Calculated properties

1. monoclinic Pd2CaNa2O6 [C2/m]: r2SCAN meta-GGA average partial charge on sodium by Bader partitioning 0.88 e, average partial charge on calcium by Bader partitioning 1.54 e, average partial charge on palladium by Bader partitioning 1.40 e, average partial charge on oxygen by Bader partitioning -1.02 e
2. monoclinic SnBa2AsP [P21/m]: r²SCAN+rVV10 average partial charge on barium by Bader partitioning 1.29 e, average partial charge on tin by Bader partitioning 0.19 e, average partial charge on arsenic by Bader partitioning -1.47 e, average partial charge on phosphorus by Bader partitioning -1.30 e
3. cubic NiMn2Si [F-43m]: r2SCAN meta-GGA average partial charge on manganese by Bader partitioning 0.41 e, average partial charge on nickel by Bader partitioning -0.44 e, average partial charge on silicon by Bader partitioning -0.38 e
4. orthorhombic SnZnBaS4 [Fdd2]: r²SCAN+rVV10 average partial charge on barium by Bader partitioning 1.54 e, average partial charge on zinc by Bader partitioning 0.95 e, average partial charge on tin by Bader partitioning 1.59 e, average partial charge on sulfur by Bader partitioning -1.02 e
5. RbPtAtO6 [P312]: r2SCAN meta-GGA average partial charge on rubidium by Bader partitioning 0.92 e, average partial charge on platinum by Bader partitioning 1.76 e, average partial charge on astatine by Bader partitioning 3.06 e, average partial charge on oxygen by Bader partitioning -0.96 e
6. tetragonal C12H16AgBF4N4O2 [P-4]: r²SCAN+rVV10 average partial charge on fluorine by Bader partitioning -0.87 e
7. orthorhombic MgSi [Cmcm]: r2SCAN meta-GGA average partial charge on magnesium by Bader partitioning 1.58 e, average partial charge on silicon by Bader partitioning -1.58 e
8. monoclinic NiTi2O10P2 [P21/c]: r²SCAN+U average partial charge on nickel by Bader partitioning 1.41 e, average partial charge on titanium by Bader partitioning 2.42 e, average partial charge on phosphorus by Bader partitioning 3.91 e, average partial charge on oxygen by Bader partitioning -1.41 e